r2SCAN predicts that ScGaO3 in P63cm has a phonon thermal conductivity κph in the direction where it is highest, from the Boltzmann equation with r2SCAN at 300 K of 13.27 W/mK.
r2SCAN+rVV10 predicts that 2H-SnS2 has a phonon thermal conductivity κph in the direction where it is highest, from the Boltzmann equation with r2SCAN at 300 K of 16.14 W/mK.
r2SCAN+rVV10 predicts that ScInTe3 in R3m (temperature: 300) has a phonon thermal conductivity κph in the direction where it is highest, from the Boltzmann equation with r2SCAN at 300 K of 5.56 W/mK, a direction-averaged phonon thermal conductivity of the isotopically pure crystal at 300 K from the Boltzmann transport equation with r2SCAN of 4.20 W/mK, a four-phonon scattering fraction for heat-carrying modes at 300 K from the Boltzmann transport equation with r2SCAN of 11.8 %, a phonon mean free path at 50% cumulative lattice thermal conductivity at 300 K (BTE, r2SCAN) of 39.1 nm, a lattice thermal conductivity along the a axis at 300 K from the Boltzmann transport equation with r2SCAN of 5.56 W/mK and a BTE-calculated b-direction phonon thermal conductivity κph at 300 K in r2SCAN of 5.56 W/mK.
r2SCAN predicts that trigonal CdZrN2 in P3m1 has a phonon thermal conductivity κph in the direction where it is highest, from the Boltzmann equation with r2SCAN at 300 K of 7.75 W/mK.
r2SCAN+rVV10 gives trigonal AlSiTe3 in P-31m a phonon thermal conductivity κph in the direction where it is highest, from the Boltzmann equation with r2SCAN at 300 K of 6.53 W/mK.
r2SCAN predicts that beta-SiC has a phonon thermal conductivity κph in the direction where it is highest, from the Boltzmann equation with r2SCAN at 300 K of 491.53 W/mK and a relative increase in r²SCAN κ_lat at T = 300 K on removing phonon-isotope scattering of 16.3 %.
r2SCAN predicts that monoclinic Sn5Te6 in C2/m (temperature: 300) (remark: without scattering by electrons; metallic, and in good metals electrons carry most of the heat; the lattice part leaves out scattering by electrons, so may be too high) has a phonon thermal conductivity κph in the direction where it is highest, from the Boltzmann equation with r2SCAN at 300 K of 1.43 W/mK, a direction-averaged phonon thermal conductivity of the isotopically pure crystal at 300 K from the Boltzmann transport equation with r2SCAN of 1.13 W/mK, a lattice thermal conductivity along the a axis at 300 K from the Boltzmann transport equation with r2SCAN of 1.20 W/mK, a BTE-calculated b-direction phonon thermal conductivity κph at 300 K in r2SCAN of 1.02 W/mK and a c-axis phonon thermal conductivity κph at T = 300 K (Boltzmann transport equation, r²SCAN meta-GGA) of 1.31 W/mK.
r2SCAN predicts that monoclinic BiBO3 in P2_1/c has a phonon thermal conductivity κph in the direction where it is highest, from the Boltzmann equation with r2SCAN at 300 K of 2.44 W/mK.